Crystal  Symmetry  Theory  Remark  Result
trigonal Nb4S5Se3  P3m1, #156  r2SCAN+D3(BJ)  -  cell volume 247.0 Å³; number of formula units Z 1
orthorhombic ordered Si0.5Ge0.5  Pnma, #62  CHGNet 0.3.0 (machine-learned potential)  -  unit cell volume 176.5 Å³; number of atoms in the cell 8; volume per atom 22.06 Å³
Cu2ZnSnSe2S2  Fmm2  r²SCAN  -  unit cell volume 684.8 Å³; number of atoms in the cell 32; volume per atom 21.40 Å³
cubic PtMnSi  F-43m, #216  r²SCAN  -  unit cell volume 197.9 Å³; number of formula units Z 4
monoclinic RbHgF3  P2_1/m, #11  r²SCAN  -  unit cell volume (60 atoms) 1469 Å³
antifluorite K2ReBr6  -  SevenNet-l3i5 (machine-learned potential)  not the ground state  unit cell volume (Z = 4) 1212 Å³
orthorhombic Mn3P  Cmcm, #63  MACE-MPA-0 (machine-learned potential)  -  cell volume (16 atoms) 184.4 Å³
hexagonal Cu3Sn  P6_3/mmc, #194  GGA-PBE  -  unit cell volume (8 atoms) 117.2 Å³; volume per atom 14.66 Å³
tetragonal RbAgO  I4/mmm, #139  TPSS  -  unit cell volume (Z = 8) 607.8 Å³
trigonal PdTeSe  P3m1, #156  rev-vdW-DF2  -  unit-cell volume 68.88 Å³; number of formula units Z 1; volume per atom 22.96 Å³
Pt2RhCu5  I4/mmm  GGA-PBEsol  -  cell volume 202.5 Å³; number of atoms in the cell 16; volume per atom 12.66 Å³
trigonal BiSeBr  P3m1, #156  r2SCAN+rVV10  -  conventional cell volume 94.74 Å³; number of formula units Z 1; volume per atom 31.58 Å³
tetragonal MgTiTeO6  P4_2nm, #102  r²SCAN  -  unit cell volume (18 atoms) 193.5 Å³
orthorhombic CoCu  Amm2, #38  MACE-MPA-0 (machine-learned potential)  -  volume of the conventional unit cell (12 atoms) 137.1 Å³
tetragonal YBaCuCrO5  P4mm, #99  GGA-PBEsol  -  cell volume V 111.5 Å³; number of formula units Z 1; volume per atom 12.39 Å³
hexagonal NbCrPb  P-62m, #189  MACE-MPA-0 (machine-learned potential)  doubtful: it relaxed to a cell whose proportions differ from the given one's by over 8%  unit cell volume 172.6 Å³; number of formula units Z 3
rhombohedral GeTiO3  R-3, #148  rev-vdW-DF2  -  volume of the unit cell (hexagonal axes) 424.4 Å³; number of atoms in the cell 30
tetragonal Ba3SiSe5  I4/mcm, #140  GGA-PBEsol  -  unit cell volume 1045 Å³; number of atoms in the cell 36
tetragonal Ga2AlP2Sb  I-4m2, #119  GGA-PBEsol  -  cell volume 273.3 Å³; number of formula units Z 2
Mn2B3  Cmcm  r²SCAN  -  unit cell volume (Z = 4) 163.2 Å³
hexagonal BaCaAs2  P-6m2, #187  r²SCAN  -  conventional cell volume 126.4 Å³; number of formula units Z 1
hexagonal NbAs  P6_3/mmc, #194  r²SCAN  -  volume of the unit cell (4 atoms) 71.30 Å³; volume per atom 17.82 Å³
AuCu2Zn  I4/mmm  PET-OMAD-S (machine-learned potential)  -  volume of the unit cell (8 atoms) 106.4 Å³; volume per atom 13.30 Å³
TiSi3O8  Fmm2  GGA-PBEsol  -  volume of the unit cell 930.0 Å³; number of atoms in the cell 48